Simulation summary

Ag3Sb/diamond(110) stack by r2SCAN → interfacial energy γ 4.37 J m-2
ZrNi2Ga/CdSe(000-1) stack by r2SCAN → interfacial energy γ -0.36 J m-2
HfC on AlGaSb2(001) by r2SCAN → interfacial energy γ 1.27 J m-2
HfC/BAs(110) stack by r2SCAN → interfacial energy γ 0.741 J m-2
RuAl/CdTe(110) stack by r2SCAN → interfacial energy γ 1.06 J m-2
Ni2Ga3/In2AsP(001) stack by r2SCAN → interfacial energy γ 1.09 J m-2
PdGa5/GaSb(001) stack by r2SCAN → interfacial energy γ 0.39 J m-2
NiAl/3C-SiC(110) stack by r2SCAN → interfacial energy γ 2.64 J m-2
HfSi/Si(001) stack, with interfacial Pt by r2SCAN → interfacial energy γ 1.15 J m-2
Ir2P on diamond(110) by r2SCAN → interfacial energy γ 3.64 J m-2
Ti2AlN/β-Ga2O3(-201) stack by r2SCAN → interfacial energy γ -3.93 J m-2
PtGe on CdTe(110) by r2SCAN → interfacial energy γ 0.77 J m-2
PdCu3 on GaN(0001) by r2SCAN → interfacial energy γ 1.47 J m-2
CoAl/β-Ga2O3(-201) stack by r2SCAN → interfacial energy γ 0.92 J m-2
Ga/Ge(111) stack by r2SCAN → interfacial energy γ 0.560 J m-2
HfC/6H-SiC(000-1) stack by r2SCAN → interfacial energy γ 1.66 J m-2
HfGe/ZnO(0001) stack by r2SCAN → interfacial energy γ -3.26 J m-2
W/diamond(001) stack by r2SCAN → interfacial energy γ 4.43 J m-2
La/CdS(000-1) stack by r2SCAN → interfacial energy γ -4.25 J m-2